compound  symmetry  theory  result
Sr4GaSi3  Pmm2  r2SCAN meta-GGA  unit cell volume (8 atoms) 228.6 Å³; volume per atom 28.58 Å³
TiTaSTe3  P3m1  rVV10  unit cell volume (6 atoms) 155.9 Å³
Ca3AsN  Pnma  r2SCAN meta-GGA  unit cell volume (20 atoms) 425.6 Å³
ScBN2  Pmm2  rev-vdW-DF2  unit cell volume (8 atoms) 81.67 Å³
PtMo<sub>2</sub>Nb  P4<sub>2</sub>/mmc, No. 131  r2SCAN meta-GGA  unit cell volume 128.4 Å³; number of atoms in the cell 8
Ga<sub>3</sub>InS<sub>2</sub>Se<sub>4</sub>  P1, No. 1  DFT (PBEsol)  unit cell volume (10 atoms) 245.6 Å³
Al<sub>2</sub>Se<sub>5</sub>  I4/m, No. 87  PET-MAD-S 1.6 (machine-learned potential)  unit cell volume 354.0 Å³; number of formula units Z 2
Ti3S  Cmcm  PET-OMAD-S (machine-learned potential)  unit cell volume 234.3 Å³; number of atoms in the cell 16
WNbSi  Fmmm, No. 69  vdW-DF3-opt2  unit cell volume 366.3 Å³; number of atoms in the cell 24; volume per atom 15.26 Å³
Ca6HfSe8  Fm-3m  DFT (PBEsol)  unit cell volume (60 atoms) 1577 Å³; volume per atom 26.29 Å³
CCr2  P-3m1  DFT (PBEsol)  unit cell volume 28.56 Å³; number of atoms in the cell 3
tellurium(IV) oxide  P2<sub>1</sub>2<sub>1</sub>2<sub>1</sub>, No. 19  r2SCAN meta-GGA  unit cell volume 188.1 Å³; number of formula units Z 4
CoO2H  Pa-3  r²SCAN+rVV10  unit cell volume (Z = 4) 103.5 Å³; volume per atom 6.470 Å³
AgPd<sub>2</sub>H<sub>2</sub>  P6<sub>3</sub>/mmc, No. 194  r2SCAN meta-GGA  unit cell volume (10 atoms) 109.5 Å³
MgTiZrPd  Cmm2  r2SCAN meta-GGA  unit cell volume 150.7 Å³; number of formula units Z 2
HfS<sub>2</sub>I<sub>2</sub>  P-1, No. 2  r²SCAN+D3(BJ)  unit cell volume (Z = 2) 304.8 Å³
Al<sub>3</sub>Cu<sub>2</sub>La  P6/mmm, No. 191  DFT-LDA  unit cell volume (6 atoms) 101.1 Å³; volume per atom 16.85 Å³
AlGa<sub>2</sub>InAs<sub>4</sub>  Cm, No. 8  PET-OMAD-S (machine-learned potential)  unit cell volume (16 atoms) 385.5 Å³
Ga<sub>2</sub>ZnBa<sub>8</sub>  C2/m, No. 12  PET-OMat-S (machine-learned potential)  unit cell volume 979.8 Å³; number of formula units Z 2; volume per atom 44.54 Å³
SrN<sub>3</sub>Cl  P2<sub>1</sub>/m, No. 11  HSE06 hybrid DFT  unit cell volume 172.6 Å³; number of atoms in the cell 10
β-bismuth(III) fluoride  -  DFT-LDA  unit cell volume 208.6 Å³; number of atoms in the cell 16
Cd<sub>4</sub>TeS<sub>3</sub>  P-43m, No. 215  HSE06+D3  unit cell volume 212.5 Å³; number of atoms in the cell 8; volume per atom 26.56 Å³
platinum disulphide  Pa-3, No. 205  DFT (PBEsol)  unit cell volume (Z = 4) 196.8 Å³
MgCd2Y4Ag  I4mm  DFT (PBEsol)  unit cell volume 793.5 Å³; number of formula units Z 4; volume per atom 24.80 Å³